r²SCAN run on LiTlInF6 [P312] finished: energy above the convex hull = 104 meV per atom, crystal binding energy relative to isolated atoms = 3.80 eV/atom, ρ = 5.73 g/cm3, formation enthalpy with spin-orbit coupling = -2.521 eV/atom
r2SCAN+rVV10 run on MgTe [R-3m] finished: energy above the convex hull = 71 meV per atom, crystal binding energy relative to isolated atoms = 3.12 eV/atom, ρ = 3.81 g/cm3, formation enthalpy with spin-orbit coupling = -0.949 eV/atom; vs experimental value: MgTe (phase not stated): cohesive energy = 132 kcal/mol (four-coordinate structure); MgTe (wurtzite (B4), P63mc): formation enthalpy = -208 kJ/mol (298 K); MgTe (wurtzite, P63mc): density = 3.85 g/cm³
r2SCAN+rVV10 run on C9H11N3O2S [P-1] finished: energy above the convex hull = 226 meV per atom, crystal binding energy relative to isolated atoms = 4.73 eV/atom, ρ = 1.56 g/cm3
r2SCAN+U run on BaFeCr2O8 [P-1] finished: energy above the convex hull = 56 meV per atom, ρ = 3.91 g/cm3
r²SCAN run on Sr3MgGeN4 [Pnna] finished: energy above the convex hull = 0.0 meV per atom, crystal binding energy relative to isolated atoms = 4.20 eV/atom, ρ = 4.68 g/cm3
r2SCAN+U run on U6O11 [Cm] finished: energy above the convex hull = 32 meV per atom, ρ = 10.56 g/cm3
r2SCAN+U run on Bi2NiO6 [P42/mnm] finished: energy above the convex hull = 13 meV per atom, ρ = 8.38 g/cm3, formation enthalpy with spin-orbit coupling = -0.959 eV/atom
r²SCAN run on Rb4TlY3O8 [R-3m] finished: energy above the convex hull = 18 meV per atom, crystal binding energy relative to isolated atoms = 4.99 eV/atom, ρ = 5.73 g/cm3, formation enthalpy with spin-orbit coupling = -2.474 eV/atom